Formula & Symmetry & Case & Method & Remark & Result \\
\hline
indium gallium zinc oxide & R3m, No. 160 & W$_{\mathrm{Zn}}$ center & r2SCAN with HSE06 band edges & further charges may be stable & N$_{unpaired}$ (q = +4) 0.00; N$_{unpaired}$ (q = +3) 1 \\
(101)-oriented intermetallic CaCu$_2$Ga surface & Pnma, No. 62 & - & DFT (r2SCAN) & - & surface energy σ 0.9 J/m^2 \\
PdH$_2$S$_4$O$_{14}$ & P2$_1$/c, No. 14 & - & r2SCAN+rVV10 & - & max. phonon frequency 3092 cm-1; ω$_{LO}$,max at Γ 3092 cm-1; average phonon frequency ⟨ω⟩ 626 cm-1; T$_D$ derived from the average phonon frequency 1201 K; widest phononic band gap 1503 cm-1; zero-point vibrational energy 116.4 meV atom⁻¹ \\
amorphous In$_2$O$_3$–HfO$_2$ (58.7 mol% In$_2$O$_3$, 41.3 mol% HfO$_2$) & - & - & r2SCAN+rVV10 & a learned potential made the glass & specific heat capacity in the harmonic approximation at 100 K 0.148 kJ/(kg K); specific heat capacity in the harmonic approximation at 150 K 0.215 kJ/(kg K); specific heat capacity in the harmonic approximation at 200 K 0.265 kJ/(kg K); specific heat capacity in the harmonic approximation at 250 K 0.302 kJ/(kg K); specific heat capacity in the harmonic approximation at 300 K 0.328 kJ/(kg K); specific heat capacity in the harmonic approximation at 400 K 0.361 kJ/(kg K) \\
intermetallic ScRuPdGa & F$\bar{4}$3m, No. 216 & - & DFT (r2SCAN) & - & first-neighbor distance r(Ru–Ga) 2.70 Å; first-neighbor distance r(Sc–Pd) 2.70 Å; first-neighbor distance r(Sc–Ru) 2.70 Å \\
Cu(001) bonded to Ga$_2$O$_3$(100) (β-gallia structure) & - & - & r2SCAN+rVV10 & this method failed a lab check: a work of adhesion's change between two substrates & work of separation 0.850 J/m^2; work of adhesion W$_{ad}$ (at most 2γ_metal) 0.848 J/m^2; Young–Dupré contact angle 125 degrees \\
barium silver arsenide (BaAg$_2$As$_4$) & Fddd, No. 70 & - & DFT (LDA) & - & calculated energy gap 0.0 eV \\
AlSbSe4 & C2/m & 121Sb Mössbauer spectrum & r2SCAN+rVV10 & - & Sb Mössbauer shift δ (w.r.t. InSb) 0.95 mm/s; quadrupolar coupling constant at the Sb nucleus 2.37 mm/s; Sb-site V$_{zz}$ -5.39 ×10²¹ V/m²; antimony electric field gradient (EFG) asymmetry parameter 0.26 \\